{"formula": "orthorhombic Ni-Sn compound NiSn", "sg": "Pbam", "xc": "r²SCAN", "unit cell volume [Å³]": 523.2, "number of formula units Z": 16}
{"formula": "Ti4AlSb", "sg": "P-1", "xc": "HISS", "unit cell volume [Å³]": 101.7, "number of formula units Z": 1, "volume per atom [Å³]": 16.96}
{"formula": "orthorhombic erbium aluminum oxide ErAlO3", "sg": "Pnma", "xc": "HSE", "unit cell volume (Z = 4) [Å³]": 199.4}
{"formula": "tetragonal mercury tin sulfide Hg2SnS4", "sg": "I-42m", "xc": "r²SCAN+rVV10", "unit cell volume [Å³]": 362.2, "number of formula units Z": 2, "volume per atom [Å³]": 25.87}
{"formula": "rocksalt AgCl", "sg": "Fm-3m", "xc": "LDA", "unit cell volume (Z = 4) [Å³]": 153.5}
{"formula": "monoclinic Ta-W-Mo compound TaW2Mo", "sg": "Pm", "xc": "PET-OMAD-S (machine-learned potential)", "unit cell volume (Z = 1) [Å³]": 64.08}
{"formula": "hexagonal copper antimonide CuSb", "sg": "P63/mmc", "xc": "r²SCAN+rVV10", "unit cell volume (4 atoms) [Å³]": 76.00, "volume per atom [Å³]": 19.00}
{"formula": "hexagonal zirconium selenide ZrSe", "sg": "P63/mmc", "xc": "GGA-PBEsol", "unit cell volume (Z = 2) [Å³]": 77.14}
{"formula": "trigonal AlGa2SbAs2", "sg": "P3m1", "xc": "PET-MAD-S 1.6 (machine-learned potential)", "unit cell volume [Å³]": 148.9, "number of formula units Z": 1}
{"formula": "trigonal NbWS3Te", "sg": "P3m1", "xc": "PBE+D3(BJ)", "remark": "doubtful", "unit cell volume (6 atoms) [Å³]": 115.9, "volume per atom [Å³]": 19.32}
{"formula": "orthorhombic Ca-Pd-Al compound Ca3Pd3Al", "sg": "Cmcm", "xc": "r²SCAN", "unit cell volume [Å³]": 625.2, "number of atoms in the cell": 28, "volume per atom [Å³]": 22.33}
{"formula": "trigonal CdSbP", "sg": "P3m1", "xc": "optB88-vdW", "unit cell volume [Å³]": 74.87, "number of formula units Z": 1}
{"formula": "rhombohedral magnesium aluminum selenide MgAl2Se4", "sg": "R-3m", "xc": "rev-vdW-DF2", "unit cell volume (hexagonal axes, Z = 3) [Å³]": 508.5}
{"formula": "cubic Cu-Sn compound Cu7Sn", "sg": "Fm-3m", "xc": "GGA-PBEsol", "unit cell volume [Å³]": 406.4, "number of atoms in the cell": 32}
{"formula": "CaC2-type YC2", "xc": "GGA-PBEsol", "unit cell volume (Z = 2) [Å³]": 80.77, "volume per atom [Å³]": 13.46}
{"formula": "cubic Ti-Re-Ru compound Ti4Re3Ru", "sg": "Im-3m", "xc": "GGA-PBE", "unit cell volume [Å³]": 240.3, "number of formula units Z": 2}